Computed values

With DFT-r2SCAN, we obtain for alpha-lithium metaaluminate in R-3m a unit cell volume (hexagonal axes) of 95.76 Å³ and a number of atoms in the cell of 12.